When BrO2Ta [#63] is calculated with r2SCAN, of the electrons alone, at long wavelengths, the double refraction is 0.296 and the refr. index is 2.240.
We ran r2SCAN, of the electrons alone, at long wavelengths on delta-Cl2Zn and found that its double refraction is 0.022 and its refr. index is 1.727. As measured, Cl2Zn (α, I-42d) has a refractive index of 1.713 (at 589 nm, higher of two principal indices).
We ran r2SCAN, of the electrons alone on CO4Th [#38] and found that its double refraction is 0.129 and its refr. index is 1.965.
We ran r2SCAN, of the electrons alone, at long wavelengths on Cl3PbTl [#63] and found that its double refraction is 0.100 and its refr. index is 2.061.
We ran r2SCAN, of the electrons alone, at long wavelengths on CsO8Re2Tl [#148] and found that its double refraction is 0.041 and its refr. index is 1.720.
When PdRb2Se2 [#71] is calculated with r2SCAN, of the electrons alone, at long wavelengths, the double refraction is 1.002 and the refr. index is 2.389.
When O9Po3W [#148] is calculated with r2SCAN, of the electrons alone, at long wavelengths, the double refraction is 0.221 and the refr. index is 2.491.
When HgRb2Te2 [#36] is calculated with r2SCAN, of the electrons alone, at long wavelengths, the double refraction is 0.366 and the refr. index is 2.518.
We ran r2SCAN, of the electrons alone on Br2Cs3I4La [#84] and found that its double refraction is 0.020 and its refr. index is 1.791.
When BiBr2Li3Se2 [#166] is calculated with r2SCAN, of the electrons alone, the double refraction is 0.600 and the refr. index is 2.551.
When LiScS2 [P-3m1] is calculated with r2SCAN, of the electrons alone, at long wavelengths, the double refraction is 0.326 and the refr. index is 2.519.
When In5S8Tl [#12] is calculated with r2SCAN, of the electrons alone, at long wavelengths, the double refraction is 0.037 and the refr. index is 2.662.
We ran r2SCAN, of the electrons alone, at long wavelengths on BF4Na [#180] and found that its double refraction is 0.014 and its refr. index is 1.281. Experiment gives BF4Na (ferruccite) a refractive index of 1.3012 (at 589 nm, orthorhombic).
We ran r2SCAN, of the electrons alone, at long wavelengths on BBe2F2NaO3 [#167] and found that its double refraction is 0.073 and its refr. index is 1.507.
We ran r2SCAN, of the electrons alone, at long wavelengths on ClFSn [#129] and found that its double refraction is 0.253 and its refr. index is 2.247.
When NaPSn [#160] is calculated with r2SCAN, of the electrons alone, at long wavelengths, the double refraction is 0.665 and the refr. index is 2.991.
When Mg3P2 [P-3m1] is calculated with r2SCAN, of the electrons alone, at long wavelengths, the double refraction is 0.132 and the refr. index is 2.798.
We ran r2SCAN, of the electrons alone, at long wavelengths on Au3CsSe2 [#164] and found that its double refraction is 0.313 and its refr. index is 2.464.
When Ge3KP3 [#26] is calculated with r2SCAN, of the electrons alone, at long wavelengths, the double refraction is 0.783 and the refr. index is 2.716.
When BiSeBr [Pnma] is calculated with r2SCAN, of the electrons alone, the double refraction is 0.522 and the refr. index is 2.823.
When claudetite I (As2O3) is calculated with r2SCAN, of the electrons alone, at long wavelengths, the double refraction is 0.122 and the refr. index is 1.938. In experiments on it, the size of the birefringence is 0.14 (claudetite, greatest minus least index) and the refractive index is 1.92 (claudetite, at 589 nm, anisotropic crystal).
We ran r2SCAN, of the electrons alone, at long wavelengths on ordered HgMo2Te1.5Se2.5 [#6] and found that its double refraction is 1.228 and its refr. index is 3.745.
When BiF6H3 [#200] is calculated with HSE06, of the electrons alone, at long wavelengths, the double refraction is 0.000 and the refr. index is 1.660.
When Pd2Te2Ti [#122] is calculated with r2SCAN, of the electrons alone, at long wavelengths, the double refraction is 0.100 and the refr. index is 4.325.
When F6Na2Sn [#87] is calculated with r2SCAN, of the electrons alone, at long wavelengths, the double refraction is 0.023 and the refr. index is 1.308.
When Pd3Sc2Te3 [#44] is calculated with r2SCAN, of the electrons alone, at long wavelengths, the double refraction is 0.111 and the refr. index is 3.864.
We ran r2SCAN, of the electrons alone, at long wavelengths on wolframite-type O4ScTa [#13] and found that its double refraction is 0.097 and its refr. index is 2.160.
When Cl7Li3Sn2 [#1] is calculated with r2SCAN, of the electrons alone, at long wavelengths, the double refraction is 0.122 and the refr. index is 1.984.
We ran r2SCAN, of the electrons alone on CNOTl [#46] and found that its double refraction is 0.075 and its refr. index is 1.926.
When PSSe2Tl [#65] is calculated with r2SCAN, of the electrons alone, the double refraction is 0.405 and the refr. index is 2.553.
When Ba3K2P3Rb [#38] is calculated with r2SCAN, of the electrons alone, at long wavelengths, the double refraction is 0.053 and the refr. index is 2.657.
When BrCd2Cl4Li [#156] is calculated with r2SCAN, of the electrons alone, at long wavelengths, the double refraction is 0.135 and the refr. index is 1.784.